{"formula": "SrAu2Zn", "sg": "R-3m", "xc": "r2SCAN", "volume of the conventional unit cell (hexagonal axes) [Å³]": 280.9, "number of formula units Z": 3, "volume per atom [Å³]": 23.41}
{"formula": "rhombohedral GaSc4S3", "sg": "R-3m, #166", "xc": "r2SCAN", "volume of the conventional unit cell (hexagonal axes) [Å³]": 443.0, "number of formula units Z": 3}
{"formula": "Ba4RhAu", "sg": "C2/m", "xc": "PBEsol", "unit cell volume (12 atoms) [Å³]": 516.0, "volume per atom [Å³]": 43.00}
{"formula": "trigonal Al3NiGe3", "sg": "P-3m1, #164", "xc": "r2SCAN", "volume of the conventional unit cell (Z = 8) [Å³]": 1070}